Calculations on cubic Ga₂PdLi (Fm3̄m) with r²SCAN yield a unit cell volume (16 atoms) of 228.0 Å³ and a volume per atom of 14.25 Å³.

Calculations on rhombohedral KGdC₂O₆ (R3̄) with r²SCAN yield a volume of the conventional unit cell (hexagonal axes) of 432.3 Å³ and a number of atoms in the cell of 30.